DFT results

Q: What does rev-vdW-DF2 give for Cl₂F₃LiMoO [C2/m]?
A: The unit cell volume (32 atoms) is 627.8 Å³.